Calculated properties

Within DFT-r2SCAN, CrRuAl3 (I4mm) is found to have a unit cell volume (10 atoms) of 140.8 Å³. CdTe2Zn (I-42d, No. 122) was studied in HSE06+D3, where its unit cell volume equals 485.3 Å³ and its number of formula units Z equals 4. hcp Mg (P63/mmc) was studied in SCAN, where its unit cell volume equals 45.00 Å³, its number of atoms in the cell equals 2 and its volume per atom equals 22.50 Å³. Within r2SCAN+rVV10, As16CrGa12Mg3 (I-43m, No. 217) is found to have a unit cell volume of 1483 Å³ and a number of atoms in the cell of 64. H4Na4Rh (I4/m, No. 87) was studied in DFT-r2SCAN, where its unit cell volume equals 242.8 Å³, its number of atoms in the cell equals 18 and its volume per atom equals 13.49 Å³. La2AuCu (Pmc21) was studied in HSEsol, where its unit cell volume (Z = 2) equals 206.9 Å³. RuTeTi (F-43m, No. 216) was studied in r2SCAN+rVV10, where its unit cell volume equals 225.2 Å³ and its number of atoms in the cell equals 12. Within DFT-PBEsol, sphene (calcium titanium silicate) (C2/c, No. 15) is found to have a unit cell volume (Z = 4) of 366.4 Å³ and a volume per atom of 11.45 Å³. Within SCAN+rVV10, Ga2S2Te (Cc, No. 9) is found to have a unit cell volume of 506.8 Å³ and a number of atoms in the cell of 20. As2In5N3 (R-3m, No. 166) was studied in DFT-PBEsol, where its unit cell volume (hexagonal axes, Z = 3) equals 490.1 Å³. Within DFT-PBEsol, CaMg8Pt4Sr2Y (Cm, No. 8) is found to have a unit cell volume (32 atoms) of 730.0 Å³. Within DFT-r2SCAN, BiGaRh2S6 (P21/m, No. 11) is found to have a unit cell volume of 400.6 Å³, a number of formula units Z of 2 and a volume per atom of 20.03 Å³. Within DFT-r2SCAN, WZ aluminum arsenide is found to have a unit cell volume of 91.55 Å³ and a number of formula units Z of 2. AlRh2Zn (P4/mmm, No. 123) was studied in SCAN, where its unit cell volume equals 52.06 Å³ and its number of atoms in the cell equals 4. ScInN2 (P4/mmm) was studied in PET-MAD-S 1.6 (machine-learned potential), where its unit cell volume (4 atoms) equals 47.93 Å³. Within DFT-PBE, HfTaWC3 (C2/c) is found to have a unit cell volume (Z = 4) of 271.8 Å³.